Computed values

orthorhombic KPt₅Ge₂ (Immm) was studied in r2SCAN, where its N(E_F) with SOC equals 0.38 per eV per atom.